BaCaAuP (space group F-43m) was studied in GGA-PBEsol (remark: doubtful), where its mean clamped-ion dielectric constant equals 24.11 and its orientationally averaged refractive index in the long-wavelength limit equals 4.910.
Y$_2$CuAgSe$_4$ (space group Cm, no. 8) was studied in r2SCAN+D3(BJ)-ATM, where its mean clamped-ion dielectric constant equals 7.563 and its orientationally averaged refractive index in the long-wavelength limit equals 2.750.
Pb$_2$ZnS$_3$ (space group Cmcm, no. 63) was studied in GGA-PBEsol (remark: doubtful), where its mean clamped-ion dielectric constant equals 14.28 and its orientationally averaged refractive index in the long-wavelength limit equals 3.779.
Ca$_2$AlNbO$_6$ (space group Fm$\bar{3}$m, no. 225) was studied in AM05, where its mean clamped-ion dielectric constant equals 4.651, its orientationally averaged refractive index in the long-wavelength limit equals 2.157 and its optical anisotropy Δn (n$_e$ − n$_o$) equals 0.000.
Sc$_2$InAl$_2$N$_5$ (space group I4mm, no. 107) was studied in GGA-PBEsol (remark: doubtful), where its mean clamped-ion dielectric constant equals 8.751 and its orientationally averaged refractive index in the long-wavelength limit equals 2.958.
Within r²SCAN, Rb2AgAlCl6 (space group Fm-3m) is found to have a mean clamped-ion dielectric constant of 3.025, an orientationally averaged refractive index in the long-wavelength limit of 1.739 and an optical anisotropy Δn (n$_e$ − n$_o$) of 0.000.
Cd2HgZn3S6 (space group P3m1) (+2% biaxial strain in the (10-10) plane, other dimensions held) was studied in r²SCAN (remark: doubtful), where its mean clamped-ion dielectric constant equals 6.016 and its orientationally averaged refractive index in the long-wavelength limit equals 2.453.
scandium niobate (space group I4$_1$/a, no. 88) was studied in GGA-PBEsol, where its mean clamped-ion dielectric constant equals 5.737, its orientationally averaged refractive index in the long-wavelength limit equals 2.395 and its optical anisotropy Δn (n$_e$ − n$_o$) equals -0.132.
Within GGA-PBEsol, MgAs2 (space group I4122) (remark: doubtful) is found to have a mean clamped-ion dielectric constant of 11.97 and an orientationally averaged refractive index in the long-wavelength limit of 3.459.
Within SG4, Cs$_2$SeF$_2$Cl$_4$ (space group I4/mmm, no. 139) (+1.5% uniaxial strain parallel to [110]) is found to have a mean clamped-ion dielectric constant of 2.935 and an orientationally averaged refractive index in the long-wavelength limit of 1.713.
Hf2GeTiO8 (space group Cmm2) (on the lattice of Hf2ZrTiO8) was studied in GGA-PBEsol, where its mean clamped-ion dielectric constant equals 5.503 and its orientationally averaged refractive index in the long-wavelength limit equals 2.346.
Within r2SCAN+D3(BJ), magnesium orthosilicate (space group P$\bar{3}$m1, no. 164) is found to have a mean clamped-ion dielectric constant of 2.713, an orientationally averaged refractive index in the long-wavelength limit of 1.647 and an optical anisotropy Δn (n$_e$ − n$_o$) of 0.025. In the lab, Mg2SiO4 (forsterite, Pnma) shows a size of the birefringence of 0.035 (at 589 nm, gamma minus alpha). In the lab, Mg2SiO4 (olivine) shows a refractive index of 1.651 (at 589 nm, mean index).
Cs$_2$Rb$_2$BeAsP (space group R3m, no. 160) ((0001) plane strained biaxially by +2.25%, remaining dimensions unchanged) was studied in GGA-PBEsol (remark: doubtful), where its mean clamped-ion dielectric constant equals 4.906 and its orientationally averaged refractive index in the long-wavelength limit equals 2.215.
Li4Cl3Br (space group Pm-3m) was studied in GGA-PBEsol, where its mean clamped-ion dielectric constant equals 3.186, its orientationally averaged refractive index in the long-wavelength limit equals 1.785 and its optical anisotropy Δn (n$_e$ − n$_o$) equals 0.000.
Within AK13, ZnAlSbTe (space group R3m) (-2% uniaxial strain along [1-100]) is found to have a mean clamped-ion dielectric constant of 8.134 and an orientationally averaged refractive index in the long-wavelength limit of 2.852.
Be2SiCN4 (space group I212121) was studied in r²SCAN, where its mean clamped-ion dielectric constant equals 4.435 and its orientationally averaged refractive index in the long-wavelength limit equals 2.106.